Simulation summary

Q: What does DFT-HSE06 give for Sr2PdAl (R3m, no. 160)?
A: The calculated band gap is 0.00 eV.

Task: estimate the evGW0@r²SCAN result for CTe2 (carbon ditelluride) (Pbcn, no. 60).
Answer: calculated band gap 1.95 eV

Task: estimate the BEEF-vdW result for TiGeO4 (I-4) (+1.5% biaxial strain in the (001) plane, other dimensions held).
Answer: calculated band gap 4.41 eV

Task: estimate the DFT-HSE06 result for Li3Cr2UTe6 (C2/m, no. 12).
Answer: calculated band gap 0.00 eV

Q: What does DFT-HSE06 give for K5AgBi2 (R-3m, no. 166)?
A: The calculated band gap is 0.78 eV.

Q: What does DFT-HSE06 give for CdGeO3 (C2/c)?
A: The calculated band gap is 3.32 eV.

Q: What does SCC-DFTB (tight binding) give for Si (elemental silicon) (C2/m, no. 12)?
A: The calculated band gap is 1.14 eV.
As measured, Si (phase not stated) has a band gap of 1.12 eV (298 K, indirect, bulk).

Q: What does HSEsol give for Mg4B6O13 (I-43m, no. 217)?
A: The calculated band gap is 6.69 eV.

Task: estimate the DFT-HSE06 result for Ca2Cu2HfS5 (C2/m, no. 12).
Answer: calculated band gap 1.02 eV

Task: estimate the DFT-HSE06 result for NaCa2LaS4 (P2/m, no. 10).
Answer: calculated band gap 2.55 eV

Task: estimate the DFT-r2SCAN result for Ca2Ni4ZnGa3 (P-4m2).
Answer: calculated band gap 0.00 eV

Task: estimate the DFT-HSE06 result for Sr2RhPuO6 (P2_1/c, no. 14).
Answer: calculated band gap 1.87 eV

Task: estimate the PBEsol+D3(BJ) result for Li3H2F (P-3m1, no. 164).
Answer: calculated band gap 4.11 eV

Task: estimate the DFT-r2SCAN result for NaCuTiSe3 (P2_1/m, no. 11).
Answer: calculated band gap 0.12 eV

Task: estimate the PBEsol0 result for AgCdGaTe2Se (Cc, no. 9) ((100)-plane biaxial strain: +3%, cell clamped out of plane).
Answer: calculated band gap 1.38 eV

Q: What does DFT-PBEsol give for MgCd3S3Te (Pmn2_1, no. 31) (in the MgHg3S3Te lattice)?
A: The calculated band gap is 1.31 eV.

Task: estimate the DFT-HSE06 result for Cu9Cd3SnSb3Se13 (R3, no. 146).
Answer: calculated band gap 1.76 eV

Task: estimate the r²SCAN+rVV10 result for BaIn2Bi2 (P63/mmc).
Answer: calculated band gap 0.00 eV

Task: estimate the DFT-HSE06 result for anatase-type stannic oxide.
Answer: calculated band gap 3.39 eV
When SnO2 (P42/mnm) is measured, the band gap is 3.7 eV (n-type).

Q: What does DFT-HSE06 give for Cs3NaU2Se6 (C2/m, no. 12)?
A: The calculated band gap is 2.34 eV.

Q: What does HSE06+D3 give for Ti6PNS13 (R3)?
A: The calculated band gap is 1.08 eV.

Task: estimate the DFT-PBEsol result for AgGa3As2Se2 (P-4m2, no. 115).
Answer: calculated band gap 0.00 eV

Q: What does DD-r²SCANH give for C3H12GaN (R3m, no. 160) (at a pressure of 2 GPa)?
A: The calculated band gap is 8.73 eV.

Q: What does DD-r²SCANH give for SrYCuSe3 (Cmcm, no. 63)?
A: The calculated band gap is 2.28 eV.